Calculated properties

P42/mnm SnO2(110) on Cmcm CaSO4(100) was studied in r2SCAN+rVV10, where its ideal work of separation (W_sep) equals 0.462 J/m^2, its shortest interatomic distance across the interface equals 2.31 Å and its interface dipole potential equals 0.671 eV.
Im-3m Cs(110) on Pm-3m RuAl(110) was studied in r2SCAN+rVV10, where its ideal work of separation (W_sep) equals 1.11 J/m^2, its shortest interatomic distance across the interface equals 2.99 Å and its contact potential difference Φ(Cs) − Φ(RuAl) equals -2.65 eV.
Fd-3m Mg2GeO4(110) on R-3m NaLuS2(10-14) was studied in r2SCAN+rVV10, where its ideal work of separation (W_sep) equals 1.29 J/m^2, its shortest interatomic distance across the interface equals 1.97 Å and its interface dipole potential equals -0.617 eV.
Within r2SCAN+rVV10, OsP2(101) grown on TiPtGe(100) is found to have an ideal work of separation (W_sep) of 2.89 J/m^2, a shortest interatomic distance across the interface of 2.47 Å and an interface dipole potential of 0.61 eV.
Within r2SCAN+rVV10, ZrGeTe (2L) (remark: this method failed a lab check: work of separation) is found to have a work of adhesion (Wad) of 0.479 J/m^2.
Within r2SCAN+rVV10, Ba2ZnAs2(010) grown on CdZnTe2(100) [zincblende (110)] is found to have an ideal work of separation (W_sep) of 0.501 J/m^2, a shortest interatomic distance across the interface of 2.80 Å and an interface dipole potential of -1.96 eV.
Within r2SCAN+rVV10, SiC2N4(100) grown on HgCdO2(100) is found to have an ideal work of separation (W_sep) of 1.46 J/m^2, a shortest interatomic distance across the interface of 1.66 Å and an interface dipole potential of 1.89 eV.
TiAl-terminated antiperovskite-structured Ti3AlN(111) with a Cr(110) overlayer was studied in r2SCAN+rVV10, where its separation work equals 4.62 J/m^2, its Wad (capped at 2γ_metal) equals 4.62 J/m^2, its θc equals 61.6 degrees and its interfacial separation equals 2.21 Å.
ZrO2-terminated cubic perovskite-structured BaZrO3(001) with an Al3Sc(111) overlayer was studied in r2SCAN+rVV10 (remark: this method failed its lab check), where its separation work equals 1.16 J/m^2, its Wad (capped at 2γ_metal) equals 1.16 J/m^2 and its θc equals 103 degrees.
Within r2SCAN+rVV10, NbP(101) grown on CuAl(10-1) is found to have an ideal work of separation (W_sep) of 2.61 J/m^2, a shortest interatomic distance across the interface of 2.24 Å and a contact potential difference Φ(NbP) − Φ(CuAl) of 0.01 eV.
P63/mmc PtSb(10-10) on Fm-3m GeTe(100) was studied in r2SCAN+rVV10 (remark: this method failed a lab check: work of separation), where its ideal work of separation (W_sep) equals 0.55 J/m^2.
Within r2SCAN+rVV10, CuAlS2(110) grown on CdF2(110) is found to have an ideal work of separation (W_sep) of 1.49 J/m^2, a shortest interatomic distance across the interface of 1.76 Å and an interface dipole potential of 1.92 eV.